r2SCAN with HSE06's shift gives amorphous B37H32C31 at 2.208 g/cm³ (remark: a learned potential made the glass; this method failed a lab check: refractive index) a refractive index n at λ = 633 nm of 2.850.
r²SCAN gives Ho3Ga2 in I4/mcm an enthalpy of formation of -0.65 eV/atom.